With LDA, we obtain for MnCu2Al Heusler alloy a unit cell volume (16 atoms) of 191.7 Å³.

With PBEsol+SOC, we obtain for K3ClBr2 (P-3m1) a cell volume (Z = 1) of 201.0 Å³.

With Stillinger-Weber (force field), we obtain for Cd3HgS2Se2 (R3m) a cell volume (hexagonal axes) of 631.0 Å³ and a number of atoms in the cell of 24.

With r²SCAN+SOC, we obtain for tetragonal Ta5Rh (P4/mmm, tetragonal) a unit cell volume (6 atoms) of 103.5 Å³.

With MACE-MPA-0 (machine-learned potential), we obtain for orthorhombic Mn4Ga3Al (Pmmm, orthorhombic) a volume of the unit cell (8 atoms) of 109.6 Å³ and a volume per atom of 13.70 Å³.

With PBE+D3(BJ), we obtain for trigonal VReSTe3 (P3m1, trigonal) a unit cell volume of 126.0 Å³ and a number of formula units Z of 1.

Calculations on monoclinic InSeI (C2/m, monoclinic) with r²SCAN+D3(BJ) yield a volume of the unit cell (Z = 4) of 416.6 Å³.

Calculations on RuIrCu3Al5 (Cm) with HSE06 yield a unit cell volume (20 atoms) of 284.2 Å³.